{"compound": "orthorhombic OsB2", "space_group": "Pmmn, #59", "system": "hole carriers", "method": "r2SCAN + spin-orbit coupling", "remark": "The undoped crystal's own electrons and holes change the coefficient by 10 μV/K or more up to 10²¹ per cm³ at 300 K, up to 10²¹ at 600 K and up to 10²¹ at 900 K, and the second set's often at heavier doping and lower temperature too. Those values, of which some even have their sign reversed, hang on the overlap, and on giving electrons and holes the same relaxation time. r2SCAN can close a real gap. HSE06 gives these bands no gap", "Seebeck coefficient (1e+18 cm⁻³ doping, 300 K) [μV K⁻¹]": -2, "Seebeck coefficient (1e+19 cm⁻³ doping, 300 K) [μV K⁻¹]": -2, "Seebeck coefficient (1e+20 cm⁻³ doping, 300 K) [μV K⁻¹]": -2, "Seebeck coefficient (1e+21 cm⁻³ doping, 300 K) [μV K⁻¹]": -2}
{"compound": "LaNi", "space_group": "Pnma, #62", "method": "DFT (r2SCAN)", "reflectance at 450 nm [%]": 57, "reflectance at 550 nm [%]": 57, "reflectance at 633 nm [%]": 59, "reflectance at 650 nm [%]": 59}
{"compound": "AgVTeO6", "space_group": "P-31c, #163", "method": "r2SCAN + spin-orbit coupling", "remark": "The undoped crystal's own electrons and holes change the coefficient by 10 μV/K or more up to 10¹⁹ per cm³ at 300 K, up to 10²⁰ at 600 K and up to 10²¹ at 900 K, and the second set's often at heavier doping and lower temperature too. Those values, of which some even have their sign reversed, hang on the gap, and on giving electrons and holes the same relaxation time. r2SCAN usually makes a gap too narrow. HSE06 gives these bands a gap of 1.08 eV", "undoped electrical conductivity over relaxation time along the a axis at room temperature [×10¹⁸ per Ω m s]": 0.25, "undoped electrical conductivity over relaxation time along the a axis at 600 K [×10¹⁸ per Ω m s]": 2.7, "undoped electrical conductivity over relaxation time along the a axis at 900 K [×10¹⁸ per Ω m s]": 6.9, "relaxation-time-normalized electrical conductivity of the undoped crystal parallel to the c axis at room temperature [×10¹⁸ per Ω m s]": 0.10, "relaxation-time-normalized electrical conductivity of the undoped crystal parallel to the c axis at 600 K [×10¹⁸ per Ω m s]": 0.96, "relaxation-time-normalized electrical conductivity of the undoped crystal parallel to the c axis at 900 K [×10¹⁸ per Ω m s]": 2.3}
{"compound": "YPt2Ge", "space_group": "Pnma, #62", "method": "DFT (r2SCAN)", "mean Bader basin volume V_Bader of Y [Å3]": 14.2, "mean Bader basin volume V_Bader of Pt [Å3]": 22.2, "mean Bader basin volume V_Bader of Ge [Å3]": 14.3}
{"compound": "Ca2MgMnSe4", "space_group": "P2/m, #10", "system": "300 K", "method": "DFT (r2SCAN)", "lattice thermal conductivity (κl) along [100] [W/m·K]": 3.7, "κph ∥ b [W/m·K]": 3.1, "lattice thermal conductivity along the c axis [W/m·K]": 3.4}
{"compound": "Au2Cu3In", "space_group": "P-6m2", "system": "on the lattice of Au2Ag3In", "method": "hybrid DFT (HSE06)", "calculated band gap [eV]": 0.0}
{"compound": "Mg6Pd2Cu", "space_group": "P-3m1, #164", "method": "DFT (r2SCAN)", "λ at the reflectance dip [nm]": 630, "reflectance at the dip [%]": 64}
{"compound": "Ni2ZnGe", "space_group": "P4/mmm, #123", "method": "DFT (r2SCAN)", "Ni 3d PDOS at EF (states/eV/Ni atom)": 0.51, "Zn 3d PDOS at EF (states/eV/Zn atom)": 0.010, "Ge 4s PDOS at EF (states/eV/Ge atom)": 0.060, "Ge 4p PDOS at EF (states/eV/Ge atom)": 0.35}
{"compound": "Sb (0001) [R-3m] deposited on Sb2AsS2 (20-1) [C2/m]", "method": "r2SCAN+rVV10", "d_min (film–substrate) [Å]": 3.31, "interface dipole Δ [eV]": 0.08}
{"compound": "Ti4CAs2N", "space_group": "P-3m1", "method": "DFT (r2SCAN)", "principal EFG component Vzz at the N site [×10²¹ V/m²]": -0.29, "(Vxx − Vyy)/Vzz at the N site": 0.00, "magnitude of e²qQ/h at the N site [MHz]": 0.142, "highest nuclear quadrupole resonance frequency of nitrogen [MHz]": 0.106}
{"compound": "SnGe2O6", "space_group": "P-31m, #162", "method": "DFT-PBEsol", "frequency of the lowest Γ-point optical mode (negative values denote imaginary frequencies) [cm^-1]": 164.6, "average ε∞": 4.640, "direction-averaged n(0)": 2.154}
{"compound": "Ca3YTi4O12", "space_group": "Pm, #6", "method": "r2SCAN+U", "plasma frequency [eV]": 1.83, "RMS Fermi velocity [×10⁵ m/s]": 3.03, "ρλ [×10⁻¹⁶ Ω m²]": 44.8, "minimum plasma energy ħω_p [eV]": 1.69, "largest principal plasma frequency [eV]": 1.95, "product of bulk resistivity and mean free path (ρ0λ) along the optimal axis [×10⁻¹⁶ Ω m²]": 40.4}
{"compound": "Cu3P4S3Br3", "space_group": "Pnma, #62", "system": "H in an interstitial position, under the most favorable growth conditions for the defect", "method": "r2SCAN with HSE06 band edges", "defect formation energy of the +1 charge state for EF at the valence band edge [eV]": 0.69, "defect formation energy of the 0 charge state for EF at the valence band edge [eV]": 1.45, "defect formation energy of the -1 charge state for EF at the valence band edge [eV]": 3.07}
{"compound": "MoB3", "space_group": "R-3m, #166", "method": "DFT-PBEsol", "magnetization M [μB per atom]": 0.0}
{"compound": "SrSeO3", "space_group": "P2_1/c, #14", "system": "N at the O position, Wyckoff 4e, fractional coordinates (0.35, -0.06, 0.77), defect formation energy minimized over allowed chemical potentials", "method": "r2SCAN+rVV10 with HSE06 band edges", "remark": "further charges may be stable", "defect formation energy with EF halfway between the VBM and CBM [eV]": 2.91}
{"compound": "Sr2CaAs2", "space_group": "Ibam, #72", "method": "r2SCAN+rVV10", "rms vibrational amplitude of As in the a direction at 298 K [Å]": 0.109, "rms displacement of As along the b axis at 298 K [Å]": 0.102, "square root of the c-axis mean-square displacement (MSD) of As at 298 K [Å]": 0.119}
{"compound": "Cs3KAu2AsP", "space_group": "Pm, #6", "system": "+1% (001) biaxial strain", "method": "DFT (r2SCAN)", "unit cell dimension a [Å]": 6.537, "b lattice parameter [Å]": 6.697, "unit-cell edge length c [Å]": 6.771, "volumetric mass density [g/cm3]": 5.575, "mean NN distance [Å]": 3.016, "shortest Au nearest-neighbour distance [Å]": 2.388}
{"compound": "LaCmO2Br2", "space_group": "P4mm, #99", "method": "hybrid DFT (HSE06)", "calculated Eg (direct) [eV]": 5.32, "calculated band-gap energy (incl. SOC) [eV]": 4.76}
{"compound": "RbLi2SbBr6(11-20) slab", "space_group": "R-3, #148", "system": "film thickness 10.3 Å", "method": "DFT-PBEsol", "calculated direct gap Eg,dir [eV]": 2.635}
{"compound": "Zn2MnSe3", "space_group": "Cc, #9", "method": "r2SCAN and PBEsol+U", "low-frequency dielectric constant": 10}
{"compound": "amorphous Si71Al23B6 oxide", "method": "r2SCAN+rVV10", "remark": "a learned potential made the glass", "electronic dielectric constant εel": 2.24, "static permittivity εs": 4.46}
{"compound": "SrNi4P6", "space_group": "C2/c, #15", "method": "r2SCAN shifted to the HSE06 gap", "calculated optical absorption onset relative to Eg [eV]": 0.10, "direct absorption edge (α = 10 μm⁻¹) [eV]": 1.20, "direct contribution to the absorption coefficient at 589 nm [per μm]": 51, "maximum theoretical PV efficiency for a 0.5-micrometer-thick absorber (direct absorption only) [%]": 18.2}
{"compound": "AuPO4", "space_group": "I-4, #82", "method": "DFT (r2SCAN)", "frequency of the lowest Γ-point optical mode (negative values denote imaginary frequencies) [cm^-1]": 180.7, "lattice thermal conductivity κL along c at room temperature [W/m·K]": 8.766}
{"compound": "Ti3Ta2Nb3", "space_group": "Immm, #71", "method": "DFT (r2SCAN)", "shortest Ta–Nb distance [Å]": 2.80, "shortest Ti–Nb distance [Å]": 2.82}